Computed values

When tetragonal BiU2O2 (space group No. 139) is calculated with r²SCAN, the volumetric mass density is 11.80 g/cm³ and the cohesive energy (E_coh) is 6.21 eV/atom.

When 1T-NbS2 is calculated with r²SCAN, the volumetric mass density is 4.27 g/cm³, the energy above the convex hull of competing phases is 43 meV per atom, the cohesive energy (E_coh) is 5.28 eV/atom and the DOS at E_F is 0.67 per eV per atom. When NbS2 (phase not stated) is measured, the density is 4.4 g/cm³ and the cohesive energy is 5.68 eV per atom.